Computed values

AgPO₃ (silver metaphosphate) in #12
functional: DFT-LDA
cell volume: 209.5 Å³
number of formula units Z: 4
volume per atom: 10.48 Å³